Calculated properties

formula & space group & theory & remark & result \\
\hline
tetragonal HgCd$_2$Te$_3$ & P$\bar{4}$m2, No. 115 & DFT-PBEsol & - & unit cell volume (12 atoms) 411.2 Å³ \\
monoclinic BaGe$_2$Br$_6$ & C2/m, No. 12 & rVV10 & - & volume of the unit cell (Z = 2) 607.7 Å³ \\
AgAs3 & Pm-3m & DFT-PBE & - & unit cell volume (4 atoms) 77.83 Å³ \\
tetragonal AlCa$_2$O$_4$ & I4/mmm, No. 139 & rMS-RPBEl & - & unit cell volume (Z = 2) 167.4 Å³ \\
Sn3Si7 & I-4m2 & MACE-MPA-0 (machine-learned potential) & - & unit cell volume 483.8 Å³; number of atoms in the cell 20; volume per atom 24.19 Å³ \\
hexagonal AlMgY & P6$_3$/mmc, No. 194 & DFT-r2SCAN & - & cell volume V (6 atoms) 137.6 Å³ \\
monoclinic IrCa$_2$P$_2$ & C2/m, No. 12 & DFT-r2SCAN & - & conventional cell volume (Z = 4) 416.0 Å³; volume per atom 20.80 Å³ \\
CdI2-type CoBr$_2$ & - & revPBE+D3 & D3 may have made this false & volume of the unit cell (Z = 1) 69.87 Å³ \\
monoclinic GeSiN$_2$O & P2$_1$, No. 4 & DFT-PBEsol & - & cell volume V (10 atoms) 128.9 Å³ \\
Cs3NbSe4 & Pnma & r²SCAN+rVV10 & - & volume of the unit cell 1241 Å³; number of formula units Z 4 \\
rhombohedral Ca$_3$BaGe$_8$ & R32, No. 155 & DFT-HSE06 & - & unit-cell volume (hexagonal axes) 895.1 Å³; number of formula units Z 3 \\
ScNi2Ga & Fm-3m & DFT-r2SCAN & - & unit cell volume 214.6 Å³; number of formula units Z 4 \\
tetragonal Zr$_3$C$_2$N & I4/mmm, No. 139 & HISS & - & unit-cell volume 150.1 Å³; number of formula units Z 2; volume per atom 12.51 Å³ \\
Sc2HfRu2 & P-3m1 & DFT-r2SCAN & - & volume of the conventional unit cell 97.16 Å³; number of atoms in the cell 5; volume per atom 19.43 Å³ \\
orthorhombic Mn$_2$BaTe$_2$S & Pmmn, No. 59 & r²SCAN+rVV10 & - & volume of the unit cell (12 atoms) 370.8 Å³; volume per atom 30.90 Å³ \\
monoclinic Mg$_2$SrRaSe$_4$ & Cm, No. 8 & DFT-PBEsol & - & cell volume 452.3 Å³; number of atoms in the cell 16; volume per atom 28.27 Å³ \\
orthorhombic Pt$_2$IrBa$_2$ & Cmce, No. 64 & DFT-r2SCAN & - & cell volume V (Z = 4) 501.8 Å³ \\
rhombohedral V$_2$TiC$_2$ & R$\bar{3}$m, No. 166 & DFT-r2SCAN & - & volume of the conventional unit cell (hexagonal axes, 15 atoms) 158.5 Å³; volume per atom 10.57 Å³ \\
ZrN2 & I4/mcm & DFT-r2SCAN & - & cell volume V 120.5 Å³; number of formula units Z 4 \\
monoclinic In$_2$S & C2/m, No. 12 & DFT-HSE06 & - & unit-cell volume 316.1 Å³; number of atoms in the cell 12 \\
cubic InPtTa & F$\bar{4}$3m, No. 216 & DFT-r2SCAN & - & cell volume (Z = 4) 241.1 Å³ \\
monoclinic CrRbSe$_2$ & C2/c, No. 15 & PET-OMat-S (machine-learned potential) & doubtful: it relaxed to a cell whose proportions differ from the given one's by over 8% & volume of the conventional unit cell (16 atoms) 489.6 Å³ \\
hexagonal MgCN$_2$ & P6$_3$/mmc, No. 194 & DFT-PBEsol & - & conventional cell volume (Z = 2) 86.82 Å³ \\
cubic TaHf$_3$N & Pm$\bar{3}$m, No. 221 & DFT-r2SCAN & - & unit cell volume 87.55 Å³; number of atoms in the cell 5 \\